First-principles data

[r²SCAN] In₃LaY₂ [P4/mmm]: lowest optical phonon at the zone centre (negative if imaginary) = 66.55 cm⁻¹
[PBEsol] LaOPTa [P4/nmm]: lowest optical phonon at the zone centre (negative if imaginary) = 61.32 cm⁻¹
[r²SCAN+D3(BJ)-ATM] Cd₂GeO₄ [I4̄2m]: lowest optical phonon at the zone centre (negative if imaginary) = 88.77 cm⁻¹, mean electronic relative permittivity = 3.490, long-wavelength refractive index (mean over directions) = 1.868, birefringence (extraordinary less ordinary index) = -0.041
[r²SCAN] ordered Ga₀.₂₅Al₀.₇₅N [P3m1], -1.2% uniaxial strain along [0001]: lowest optical phonon at the zone centre (negative if imaginary) = 142.0 cm⁻¹, mean lattice thermal conductivity at 300 K = 163.0 W/(m K), lattice thermal conductivity across the c axis at 300 K = 199.6 W/(m K), lattice thermal conductivity along the c axis at 300 K = 89.75 W/(m K), mean lattice thermal conductivity at 300 K with a single isotope of each element = 169.5 W/(m K)
[PBEsol] CrCuSe₂ [R3m]: lowest optical phonon at the zone centre (negative if imaginary) = 81.82 cm⁻¹
[r²SCAN] CdHg2S3 [Imm2]: lowest optical phonon at the zone centre (negative if imaginary) = 22.96 cm⁻¹
[PBEsol] AsCoO₆Sr₂ [I4/m] (remark: not the ground state): lowest optical phonon at the zone centre (negative if imaginary) = 31.18 cm⁻¹
[PBEsol] HfGeAs [P4/nmm]: lowest optical phonon at the zone centre (negative if imaginary) = 79.45 cm⁻¹, resistivity from phonons at 300 K (in the basal plane) = 13.61 μΩ cm, resistivity from phonons at 300 K (along c) = 67.24 μΩ cm, electron-phonon coupling constant λ = 0.462, electrons' mean free path at 300 K = 8.850 nm
[PBEsol] Cl₆PbPd [R3̄m]: lowest optical phonon at the zone centre (negative if imaginary) = -46.40 cm⁻¹
[PBEsol] GeLaNb [P4/nmm]: lowest optical phonon at the zone centre (negative if imaginary) = 77.74 cm⁻¹
[LDA] LiNaSe [P4/nmm]: lowest optical phonon at the zone centre (negative if imaginary) = 101.9 cm⁻¹
[HSE06] Cu₂GeO₄ [C2/c], +2.4% uniaxial strain along [100], other dimensions held: lowest optical phonon at the zone centre (negative if imaginary) = 117.9 cm⁻¹
[PBEsol] Al₂CoLaLi [P4/mmm]: lowest optical phonon at the zone centre (negative if imaginary) = 65.80 cm⁻¹
[PET-OMAD-S (machine-learned potential)] Al₃Nb [P4/mmm]: lowest optical phonon at the zone centre (negative if imaginary) = 84.57 cm⁻¹
[MACE-MPA-0 (machine-learned potential)] HfOZr₂ [Cmmm], on the lattice of HfTi2O: lowest optical phonon at the zone centre (negative if imaginary) = 165.8 cm⁻¹
[PET-OMat-S (machine-learned potential)] AgGaLa [P6₃/mmc]: lowest optical phonon at the zone centre (negative if imaginary) = 24.84 cm⁻¹
[PET-MAD-S 1.6 (machine-learned potential)] NbTa₂ [Fd3̄m]: lowest optical phonon at the zone centre (negative if imaginary) = 77.16 cm⁻¹
[PBEsol] LiPtTi₄ [P4/mmm], -2.4% biaxial strain in the (110) plane: lowest optical phonon at the zone centre (negative if imaginary) = 112.5 cm⁻¹
[PBEsol] Ga₂PdSrZn [I4̄m2]: lowest optical phonon at the zone centre (negative if imaginary) = 39.82 cm⁻¹
[PET-OMat-S (machine-learned potential)] As₂Nb [P6₄22]: lowest optical phonon at the zone centre (negative if imaginary) = 102.7 cm⁻¹
[MACE-MPA-0 (machine-learned potential)] Zr3CuPtNiAl3 [P-6]: lowest optical phonon at the zone centre (negative if imaginary) = 101.5 cm⁻¹
[PET-OMAD-S+D3(BJ) (machine-learned potential)] PbBrI [R-3m], -1% biaxial strain in the (0001) plane: lowest optical phonon at the zone centre (negative if imaginary) = 19.27 cm⁻¹
[PET-OMat-S (machine-learned potential)] CdPdAu6 [I4/mmm]: lowest optical phonon at the zone centre (negative if imaginary) = 47.18 cm⁻¹
[r²SCAN] Ga₅InSb₆ [P3m1]: lowest optical phonon at the zone centre (negative if imaginary) = 27.62 cm⁻¹